Calculations on monoclinic CsZnCrTe3 in P2_1/m, No. 11 with r2SCAN with spin–orbit coupling yield a spin magnetisation of 0.18 T.
With r2SCAN with spin–orbit coupling, we obtain for tetragonal MgFeIr2 in P4/mmm, No. 123 a spin magnetisation of 0.88 T.
Calculations on tetragonal Ni9PtGe2 in P4/mmm, No. 123 with r2SCAN with spin–orbit coupling yield a spin magnetisation of 0.32 T.
With r2SCAN with spin–orbit coupling, we obtain for monoclinic Cs3CrO4 in C2, No. 5 a spin magnetisation of 0.06 T.
With r2SCAN with spin–orbit coupling, we obtain for Ti3Mn3Ge2Si in P-62m a spin magnetisation of 0.66 T.
With r2SCAN with spin–orbit coupling, we obtain for tetragonal Fe2MnSi in P4/mmm, No. 123 a spin magnetisation of 1.81 T. In the lab, Fe2MnSi (L2_1, Fm-3m) shows a saturation moment per atom of 0.44 μB.
With r2SCAN with spin–orbit coupling, we obtain for tetragonal Co2Ni in I4_1/amd, No. 141 a spin magnetisation of 1.60 T.
With r2SCAN with spin–orbit coupling, we obtain for orthorhombic Ni3Cu in Pmm2, No. 25 a spin magnetisation of 0.55 T.